Computed values

Formula  Symmetry  Theory  Heat of formation [eV/atom]  lab value
GdBi2O4Br  P4/mmm  r²SCAN+rVV10  -2.2  -
CoTcO3  R-3  r²SCAN  -1.4  -
Zr₄Ti₃GeO₁₆  P1  r²SCAN  -3.3  -
ReGa  P6₃/mmc  r²SCAN  -0.1  -
LiN₂  I4/mmm  PBE  0.0  -
TlBiTi₂O₆  R3m  r²SCAN  -2.4  -
ScYGaN₃  P3m1  PET-OMAD-S (machine-learned potential)  -1.3  -
Mg₂MnWO₆  R3  r²SCAN+U  -2.6  -
TlMgCl₃  P6₃/mmc  r²SCAN+rVV10  -1.8  -
TaSbO₄  C2/c  r²SCAN+D4  -2.5  -
Tm3ScNi8Sn4  P-6m2  r²SCAN  -0.5  -
GdAgAu  Imm2  r²SCAN  -0.5  -
LiGeTaO₅  C2/c  r²SCAN  -2.5  -
CdSb₂Po₂Br₄  P3m1  HSE06+D3  -0.5  -
C₅H₂N₃Cl  P1  r²SCAN+D4  0.2  -
TaMoN  P3m1  PBEsol  -0.6  -
Lu2CoGa8  P4/mmm  r²SCAN  -0.5  -
zinc-blende LiI  -  PET-OMAD-S (machine-learned potential)  -1.3  LiI (Fm-3m): formation enthalpy -270.41 kJ/mol (298.15 K)
RbAg₂F₅  Cmmm  r²SCAN  -1.8  -
Ba₂AgF₆  I4/mmm  r²SCAN+rVV10  -3.2  -
Cs₂PdSe₂  Cmc2₁  r²SCAN+rVV10  -1.0  -
Li₄AgSbS₄  P2₁/m  r²SCAN  -1.0  -
Ho₃In₅  Cmcm  r²SCAN  -0.6  -
K3P  Fm-3m  r²SCAN+rVV10  -0.3  -
HfSeS  Cm  rev-vdW-DF2  -1.6  -
NaScH4  P4/mmm  r²SCAN+rVV10  -0.4  -
MgPtAs  F-43m  r²SCAN  -0.7  -
Tl₃InCl₆  P312  HSEsol  -1.1  -
MgMnTiVO₆  P1  r²SCAN  -2.8  -
PtAlSi  F-43m  PBEsol  -0.8  -
LiCo₂S₄  Fd-3m  r²SCAN  -0.6  -
Ti₂VC₃  I4/mmm  LDA  -0.8  -